ordered Mg₀.₂₅Zn₀.₂₅Hg₀.₅Se₀.₂₅Te₀.₇₅ in Amm2 was studied in DFT-r2SCAN, where its cell volume (32 atoms) equals 1005 Å³.
ordered Sb₀.₅P₀.₅AsAl in Cm was studied in DFT (LDA), where its conventional cell volume equals 282.0 Å³ and its number of atoms in the cell equals 12.